Simulation summary

Within HSE06+D3, orthorhombic YSbS₃ (Pnma, orthorhombic) is found to have a net spin moment of 0.00 μB per atom. Within r²SCAN+rVV10, monoclinic Tl₂AgHgCl₆ (C2/m, monoclinic) is found to have a net spin moment of 0.00 μB per atom. Ba2FePtO6 (Fm-3m) was studied in mBEEF, where its net spin moment equals 0.60 μB per atom. Within r²SCAN, monoclinic SrHf₂ZrN₄ (P2/m, monoclinic) is found to have a net spin moment of 0.00 μB per atom. InCrFBrCl (Pmm2) (spins ferromagnetic) was studied in r²SCAN, where its net spin moment equals 0.80 μB per atom. monoclinic V₄Ga₃Al (Pm, monoclinic) was studied in r²SCAN, where its net spin moment equals 0.00 μB per atom. Within WC, rhombohedral Y₂CoTiO₆ (R3̄, rhombohedral) is found to have a net spin moment of 0.30 μB per atom. Within PBEsol+SOC, Mo3PtSe8 (R-3) is found to have a net spin moment of 0.32 μB per atom.